Computed values

1. Co1 Ge1 Mn1 Rh1 (F-43m), -1% uniaxial deformation along [111]: PBEsol+DMFT maximum dynamically screened moment of a d shell in the paramagnetic state 3.635 μ_B, largest instantaneous d-electron local moment 3.776 μ_B
2. Nb1 Rh1 Sb1 (F-43m), (110) surface plane, 8.7 Å thick film: PBEsol+DMFT maximum dynamically screened moment of a d shell in the paramagnetic state 0.242 μ_B, largest instantaneous d-electron local moment 1.816 μ_B
3. AgFe2SbTe4 (Aem2): PBEsol+DMFT (remark: not the ground state) maximum dynamically screened moment of a d shell in the paramagnetic state 2.836 μ_B, largest instantaneous d-electron local moment 2.934 μ_B
4. Ag1 Au1 Co4 Y6 (I4/mmm): PBEsol+DMFT maximum dynamically screened moment of a d shell in the paramagnetic state 0.384 μ_B, largest instantaneous d-electron local moment 1.466 μ_B, QP mass enhancement 1.560
5. CaCo2O6 (P-31m), +2.25% uniaxial strain along [11-20]: PBEsol+DMFT maximum dynamically screened moment of a d shell in the paramagnetic state 1.368 μ_B, largest instantaneous d-electron local moment 1.988 μ_B, QP mass enhancement 2.760
6. Au1 Nb1 (P4/mmm): PBEsol+DMFT maximum dynamically screened moment of a d shell in the paramagnetic state 0.176 μ_B, largest instantaneous d-electron local moment 1.763 μ_B, QP mass enhancement 1.133
7. C14H26NiO6 (P-1): PBEsol+DMFT maximum dynamically screened moment of a d shell in the paramagnetic state 1.858 μ_B, largest instantaneous d-electron local moment 1.900 μ_B
8. Mo4 N1 Nb4 O19 (I4mm): PBEsol+DMFT maximum dynamically screened moment of a d shell in the paramagnetic state 0.241 μ_B, largest instantaneous d-electron local moment 1.574 μ_B
9. Al9 Ti1 Y2 (P-3m1): PBEsol+DMFT maximum dynamically screened moment of a d shell in the paramagnetic state 0.125 μ_B, largest instantaneous d-electron local moment 1.651 μ_B, QP mass enhancement 1.043
10. Ba1 Br6 Ni1 (R-3m): PBEsol+DMFT maximum dynamically screened moment of a d shell in the paramagnetic state 0.044 μ_B, largest instantaneous d-electron local moment 1.066 μ_B
11. B19 MoPt: PBEsol+DMFT maximum dynamically screened moment of a d shell in the paramagnetic state 0.076 μ_B, largest instantaneous d-electron local moment 1.755 μ_B, QP mass enhancement 1.084
12. Bi1 Rh1 Se1 (P213): PBEsol+DMFT maximum dynamically screened moment of a d shell in the paramagnetic state 0.000 μ_B, largest instantaneous d-electron local moment 1.162 μ_B